Calculated properties

Formula; Space group; Theory; Result
HfNb2VN4; P3m1; PBEsol; unit cell volume (Z = 1) 81.39 Å³
PtCu2Ga; P4/mmm; BLYP; "unit cell volume (Z = 1) 58.18 Å³; volume per atom 14.55 Å³"
Ge2BiSbTe5; Cm; PBEsol; "unit cell volume 551.5 Å³; number of atoms in the cell 18"
Sc9Ir4Ge; P6_3/mmc; r2SCAN; unit cell volume (Z = 2) 550.2 Å³
tungsten trioxide (WO3); R-3c; r2SCAN; "unit cell volume (hexagonal axes) 315.2 Å³; number of atoms in the cell 24"
In2Al2N3P; Cm; BEEF-vdW; unit cell volume (Z = 2) 249.8 Å³
Ni2Cu3Al3; P-62m; EAM (force field); "unit cell volume 111.8 Å³; number of formula units Z 1"
Al2SnTe; I-42d; r2SCAN; "unit cell volume 485.6 Å³; number of atoms in the cell 16"
Ru2Nb2C3; C2/m; PET-OMat-S (machine-learned potential); "unit cell volume 170.4 Å³; number of atoms in the cell 14"
TiMo2Cu; P4mm; MS-B86bl; "unit cell volume 59.21 Å³; number of formula units Z 1"
LuTi2Al2Ga2; Imm2; HSE06; unit cell volume (Z = 2) 246.0 Å³
Mg2CdZnS2O2; Pm; PBEsol; unit cell volume (8 atoms) 135.3 Å³